BaGa2Ge2O8 [P21/c] | DFT (LDA) | cell volume 786.8 Å³ | number of atoms in the cell 52
Sb1 Te5 [No. 10] | rev-vdW-DF2 | cell volume 195.1 Å³ | number of formula units Z 1
Bi6 O15 P2 Zn1 [No. 5] | DFT (r2SCAN) | volume of the unit cell (96 atoms) 1378 Å³ | volume per atom 14.35 Å³
Al2 O5 Si1 [No. 63] | DFT (r2SCAN) | cell volume 294.4 Å³ | number of formula units Z 4
BeZnCdTe3 [Cc] | PET-OMAD-S (machine-learned potential) | volume of the unit cell 664.9 Å³ | number of atoms in the cell 24
NaCaBO3 [P63/m] | DFT (r2SCAN) | unit cell volume 151.8 Å³ | number of formula units Z 2
VS [Cmcm] | DFT (r2SCAN) | unit cell volume 105.9 Å³ | number of formula units Z 4 | volume per atom 13.24 Å³
Ca7 In1 O16 V8 [No. 5] | hybrid DFT (HSE06) | cell volume V (64 atoms) 752.0 Å³
Ba2 N3 P1 Ti2 [No. 74] | MACE-MPA-0 (machine-learned potential) | unit cell volume (Z = 4) 593.8 Å³
Cd1 In1 Ir1 S4 [No. 74] | DFT (r2SCAN) | unit cell volume (28 atoms) 589.7 Å³
SrPd2Bi [Pna21] | DFT (r2SCAN) | volume of the conventional unit cell (16 atoms) 377.0 Å³ | volume per atom 23.56 Å³
As4 Sn1 Tl2 Zn1 [No. 121] | DFT (r2SCAN) | unit-cell volume 446.0 Å³ | number of formula units Z 2 | volume per atom 27.87 Å³
Ni1 Ru1 Sc1 Si2 [No. 119] | DFT (r2SCAN) | volume of the conventional unit cell 146.1 Å³ | number of formula units Z 2
rock-salt lead selenide [No. 225] | DFT (PBEsol) | volume of the unit cell 226.3 Å³ | number of atoms in the cell 8
Ag1 Au1 Cu1 La1 [No. 160] | DFT (r2SCAN) | cell volume V (hexagonal axes, Z = 3) 260.8 Å³ | volume per atom 21.73 Å³
Bi24 Pb3 S4 Te24 Th1 [No. 160] | DFT (r2SCAN) | unit-cell volume (hexagonal axes) 5873 Å³ | number of formula units Z 3 | volume per atom 34.96 Å³